r2SCAN+rVV10 run on C30H22N6 [P-1] finished: formation energy = 0.09 eV per atom
r2SCAN meta-GGA run on Ba4AuSn [C2/c] finished: formation energy = -0.59 eV per atom
r2SCAN meta-GGA run on Tl2U2O7 [C2/m] finished: formation energy = -2.64 eV per atom
r2SCAN+rVV10 run on BaAgBi2 [P4/nmm] finished: formation energy = -0.53 eV per atom
vdW-DF3-opt2 run on monoclinic TaS3 [P21/m] finished: formation energy = -0.90 eV per atom
r2SCAN+rVV10 run on L10 TiRh finished: formation energy = -0.79 eV per atom; vs experimental value: TiRh (phase not stated): formation enthalpy = -143 kJ/mol (calorimetry at 1400 K, high-temperature mixing calorimetry)
r2SCAN+rVV10 run on CdSb6S8I4 [P-1] finished: formation energy = -0.41 eV per atom
r2SCAN meta-GGA run on Pa2PuS3 [C2/m] finished: formation energy = -1.88 eV per atom
r2SCAN+rVV10 run on PtWSe4 [P312] finished: formation energy = -0.51 eV per atom
r2SCAN meta-GGA run on AcMn2H6 [P6/mmm] finished: formation energy = -0.38 eV per atom
r2SCAN meta-GGA run on Ca2ZnAl2 [C2/m] finished: formation energy = -0.29 eV per atom
r2SCAN+rVV10 run on NaSc6RuI12 [R3] finished: formation energy = -1.26 eV per atom
MS2 run on InPtSi [Pnma] (remark: doubtful: it includes the strain energy of another functional's geometry) finished: formation energy = -0.23 eV per atom
r2SCAN meta-GGA run on Ca5Si2N6 [C2/c] finished: formation energy = -1.35 eV per atom
rev-vdW-DF2 run on BaFeSO [P21/m] (remark: doubtful: it includes the strain energy of another functional's geometry) finished: formation energy = -1.73 eV per atom
r2SCAN meta-GGA run on Hf2ZrV9 [R-3m] finished: formation energy = 0.08 eV per atom